Computed values

compound & space group & case & theory & electric field gradient Vzz at the La site [10²¹ V/m²] & asymmetry parameter of the electric field gradient at the lanthanum site & quadrupole coupling constant CQ of ¹³⁹La [MHz] & frequency of the ¹³⁹La ±5/2 ↔ ±7/2 NQR transition [MHz] \\
\hline
LaSe2 & No. 129 & element: La & r2SCAN+rVV10 & -1.85 & 0.00 & 9.22 & 1.97 \\